Computed values

r2SCAN+U predicts that VMnP<sub>2</sub>O<sub>7</sub> (C2, no. 5) has an energy above hull (E<sub>hull</sub>) of 8 meV per atom and a D<sub>calc</sub> of 3.72 g/cc.

r2SCAN+rVV10 predicts that NbCo<sub>2</sub>Se<sub>3</sub> (P2<sub>1</sub>/m, no. 11) has a first-neighbor distance r(Co–Se) of 2.39 Å and a first-neighbor distance r(Nb–Se) of 2.52 Å.

r2SCAN gives Co<sub>4</sub>La<sub>3</sub> (Immm, no. 71) a V/N of 22 Å^3/atom.

phonons at Γ and the response to a field (r2SCAN+rVV10) predicts that ZnCd<sub>4</sub>Te<sub>5</sub> (I-4, no. 82) (temperature: 900, bands: hse06, carriers: electrons, doping: 19) has a static relative permittivity supplied to AMSET of 10.5 and an effective polar optical phonon energy ħω_po of 21 meV.

r2SCAN predicts that BeHgZnSe3 (Imm2) has a lowest optical-branch frequency at the BZ center (negative for an imaginary mode) of 27.70 1/cm, a lattice thermal conductivity at 300 K, averaged over x, y and z of 2.021 W/m-K and a Tr(κ<sub>L</sub>)/3 at 300 K with zero isotopic mass variance of 2.061 W/m-K.

r2SCAN predicts that ZnAgAsO<sub>4</sub> (I-4, no. 82) has a stiffness coefficient c<sub>16</sub> of 1.2 GPa.

r2SCAN gives B32 lithium aluminide a volume-normalized absorption cross section of a small nanosphere in water (400–700 nm) of 6.2 μm²/μm³ and a volume-normalized absorption cross section of a small nanosphere in water (700–1350 nm) of 1.1 μm²/μm³.

HSE06 predicts that TiNb7Al4C4 (P3m1) has a bulk modulus K of 178 GPa.

r2SCAN+rVV10 predicts that a statistically disordered mixed crystal of (Sb<sub>x</sub>Rh<sub>1−x</sub>)<sub>2</sub>Te<sub>3</sub> (x = 0.875) (R-3m, no. 166) has a V/N of 32 Å^3/atom.

GFN1-xTB (tight binding) gives 1T-niobium diselenide (+1.5% uniaxial strain along [1-100]) a lowest optical-branch frequency at the BZ center (negative for an imaginary mode) of 99.39 1/cm.

r2SCAN predicts that LuMg<sub>3</sub> (Fm-3m, no. 225) has a lowest optical-branch frequency at the BZ center (negative for an imaginary mode) of 162.0 1/cm.

r2SCAN predicts that SnThNSeI(0 1 2) (Pmmn, no. 59) (remark: perhaps lowered by a distortion) has a γ<sub>surf</sub> of 0.5 J m-2.